NaSr<sub>4</sub>SiS<sub>4</sub> (C2) / DFT-r2SCAN / volume of the conventional unit cell 2155 Å³ / number of formula units Z 8
Mo<sub>3</sub>Co<sub>4</sub>Sn<sub>2</sub> (P-3m1) / PET-OMat-S (machine-learned potential) / unit cell volume (Z = 1) 130.6 Å³ / volume per atom 14.51 Å³
ScGa<sub>2</sub>O<sub>3</sub>(BO<sub>3</sub>) (P2<sub>1</sub>/m) / DFT-PBEsol / cell volume (Z = 2) 220.2 Å³
Cu2WS4 (P-42m) / r2SCAN+D4 / unit cell volume (7 atoms) 151.8 Å³ / volume per atom 21.69 Å³
Pb2SO5 (C2/m) / DFT-PBEsol / volume of the conventional unit cell (32 atoms) 496.0 Å³
Cs<sub>2</sub>Au<sub>2</sub>TeSe<sub>5</sub> (C2) / DFT-r2SCAN / unit-cell volume 684.3 Å³ / number of formula units Z 2
PdCu<sub>7</sub> (Fm-3m) / DFT (LDA) / volume of the conventional unit cell 366.0 Å³ / number of formula units Z 4
Cs2CuNbS4 (Fddd) / DFT-HSE06 / volume of the unit cell (Z = 8) 2043 Å³ / volume per atom 31.92 Å³